Within DFT-r2SCAN, sodium yttrium oxide (NaYO2) (C2/c) is found to have a static ε_r of 15.0.
Within r²SCAN with independent particles and HSEsol's gap, at long wavelengths, ZnGaAlSiAs4 (I-4) (gap: own, wavelength: 589, thickness: 500) is found to have an index of refraction n(λ → ∞) at the independent-particle level of 3.14 and a zero-frequency birefringence at the independent-particle level of 0.001.
HfCoPdZn (F-43m) was studied in DFT-r2SCAN, where its interband ε_2 at 0.5 eV equals 47, its interband ε_2 at 0.75 eV equals 37, its interband ε_2 at 1 eV equals 30, its interband ε_2 at 1.25 eV equals 29, its interband ε_2 at 1.5 eV equals 24 and its interband ε_2 at 2 eV equals 17.
Zn(OH)2·H2O (P1) was studied in DD-r²SCANH with spin-orbit coupling, where its theoretical bandgap energy equals 7.83 eV.
sodium platinum arsenide (Na6PtAs2) (R-3m) was studied in DFT-r2SCAN, where its E_hull equals 18 meV/atom, its cohesive energy of the solid equals 2.51 eV atom⁻¹, its crystallographic density D_x equals 3.95 g/cm^3 and its formation energy per atom including spin-orbit coupling equals -0.515 eV atom⁻¹.
YInCu intermetallic (I4mm) was studied in PET-OMAD-S (machine-learned potential), where its wavenumber of the lowest-lying optical phonon at the Brillouin zone centre (negative if imaginary) equals 109.1 cm-1.
the MgAl2GeN4 (110) surface (Pmn21) was studied in DFT-r2SCAN, where its γ_surf equals 2.06 J m-2.
Within r²SCAN with spin–orbit coupling, ordered FrI0.25Cl0.75 (Cmmm) is found to have a hole-band spin splitting of 0.00 meV, an α (VB spin splitting) of 0.00 eV Å, a conduction-band spin splitting Δ_c of 0.00 meV and a CB spin-splitting coefficient α of 0.00 eV Å.
LiNb(PO4)2 (C2/m) was studied in r²SCAN shifted to the HSE06 gap, where its RI (long-wavelength limit) equals 1.64, its electronic dielectric constant equals 2.71, its n(589 nm) equals 1.68, its long-wavelength birefringence equals 0.044, its Δn at 589 nm equals 0.053 and its reciprocal dispersive power equals 23.
Within r²SCAN+rVV10, C12H11N3O5 (P21) is found to have an E_hull of 290 meV/atom, a cohesive energy of the solid of 5.02 eV atom⁻¹ and a crystallographic density D_x of 1.60 g/cm^3.
YPd3(110) on top of NbSi2(10-10) was studied in r²SCAN+rVV10, where its ideal work of separation (W_sep) equals 3.85 J m-2, its closest atomic contact across the interface equals 2.23 Å and its contact potential difference equals 0.01 eV.
Within DFT-PBEsol, Mn3CoNi2 intermetallic (Pmmm) (remark: not the ground state; without LO-TO splitting) is found to have a highest-frequency Γ mode without LO–TO splitting of 288 cm-1.
Within HISS, a (100) slab of hafnium nickel silicide (Hf2NiSi2) (P4/mbm) (6.1 Å thick layer) (remark: doubtful: the gap is so narrow that the bands may be crossed or inverted) is found to have a theoretical bandgap energy of 0.14 eV.
Within r²SCAN+rVV10, glassy SiO2-doped HfO2 (18 mol% SiO2) (remark: a learned potential made the glass) is found to have a harmonic heat capacity at 500 K of 0.356 J/g·K and a harmonic heat capacity at 600 K of 0.370 J/g·K.
Within DFT-PBEsol, thallium bismuth sulfide (TlBiS2) (R3m) is found to have a theoretical bandgap energy of 0.42 eV. Measurements on TlBiS2 (R-3m) find a band gap of 0.4 eV.
Within r²SCAN+U, potassium uranium oxide (K3UO4) (P2/c) is found to have an electron effective mass for density of states calculations of 14 m_0, a conduction-band effective DOS at room temperature of 1.3e+21 cm^-3, an energy difference from the first conduction band to the next with the same spin of 0.16 eV, a valence-band density-of-states effective mass of 35 m_0, an effective DOS N_v (T = 300 K) of 5.3e+21 cm^-3 and a ΔE to next VB (same spin) of 1.31 eV.